Calculated properties

DFT-r2SCAN run on BaP2O6 (P21/c), at 300 K finished: CV/V = 1.93 MJ/(m³ K)
DFT-r2SCAN run on Mn2Os(CN)6 (P-31m), at 300 K finished: CV/V = 2.03 MJ/(m³ K)
r2SCAN+rVV10 run on PdS2O6F2 (P-3), at 300 K finished: CV/V = 2.03 MJ/(m³ K)
r2SCAN+rVV10 run on Pd(SO4)2 (C2/m, #12), at 300 K finished: CV/V = 2.06 MJ/(m³ K)